Simulation summary

formula, symmetry, case, theory, d_max from Ga to its first coordination shell [Å], lattice strain Δd/d0 of the (001) planes [%]
In₄GaP₃As₂, Imm2, +1% equibiaxial strain in (001), HSE06, 2.465, -1.395